Mg2GeSiN4 (Pmn21, orthorhombic), C replacing N, site 4b at 0.24 0.81 0.09 / r2SCAN with HSE06 band edges (remark: further charges may be stable) / PL FWHM (300 K, electron capture, initial charge 0): 0.54 eV